ordered Mg0.75Zn0.25Se (space group P-43m), antisite Zn on the Se sublattice (Zn_{Se}); DD-RSH-CAM (remark: further charges may be stable); transition level above valence band (+4/+2) 0.98 eV; transition level below conduction band (+4/+2) 3.14 eV; transition level above valence band (+2/+1) 2.63 eV; transition level below conduction band (+2/+1) 1.49 eV; transition level above valence band (+1/0) 2.86 eV; transition level below conduction band (+1/0) 1.26 eV